Task: estimate the DFT (r2SCAN) result for tetragonal CoBa3N2F [P4/mmm].
Answer: B/G 2.05, speed of longitudinal sound waves 4.28 km s⁻¹, transverse wave speed cT 2.33 km s⁻¹, vm 2.60 km s⁻¹, characteristic Debye temperature Θ 279 K and minimal lattice thermal conductivity (k_min) 0.65 W m-1 K-1

Task: estimate the r²SCAN+rVV10 result for tetragonal EuIF [P4/nmm].
Answer: enthalpy of formation -3.07 eV per atom